Simulation summary

When NbMnAuSnSi (Pmc21) is calculated with DFT-r2SCAN, the volume is 17.5 Å³ per atom.
We ran AM05 on MgHfAu2 (Fm-3m) (on the lattice of MgHfPd2) and found that its min. optical phonon freq. at Γ (imag. as negative) is 88.88 1/cm.